CrSI [Pmmn] by LDA (VWN)+U -> magnetic moment per formula unit 3.0 μB